Computed values

SnCu₃ (P6₃/mmc)
functional: LAK
average DOS within approximately ±0.4 eV of the Fermi level: 0.252 states/eV per atom

ZrCu₂SeS₂ (C2/m)
functional: HSE06 + spin-orbit coupling
thermopower of the undoped material at 600 K assuming DOS-proportional scattering: 278 uV/K

D022 Ni₃Ta (I4/mmm), biaxial ε_∥ = +2.4%, (100) plane
functional: DFT-PBEsol
softest optical mode frequency at q = 0 (negative if unstable): 153.9 cm-1

Nb₃CrSe₆ (P6₃22)
functional: r²SCAN + spin-orbit coupling
orbital moment per Cr atom (M ∥ c): -0.004 μ_B